DFT results

| Compound | Space group | Functional | Result |
|---|---|---|---|
| SrP | P-62m | HSEsol | volume of the unit cell 330.8 Å³; number of atoms in the cell 12; volume per atom 27.57 Å³ |
| chalcopyrite lithium indium diselenide | I4̄2d | r2SCAN meta-GGA | volume of the unit cell 421.3 Å³; number of formula units Z 4 |
| scandium gallium nitride ScGa₂N₃ | P3m1 | DFT-LDA | volume of the unit cell (Z = 1) 72.56 Å³ |
| Mn₄NBr₅ | P3̄m1 | r2SCAN+U+rVV10 | volume of the unit cell 466.2 Å³; number of formula units Z 2 |